crystal	symmetry	case	method	longest In–neighbour distance in the first coordination sphere [Å]	mean transverse strain ε_trans [%]
monoclinic Pd2InF8	C2/m	+0.5% uniaxial strain along [010]	r2SCAN	2.090	-0.178